Computed values

r²SCAN predicts that LiMnS2 (space group Pnnm, No. 58) has a total magnetic moment per formula unit of 0.00 μB.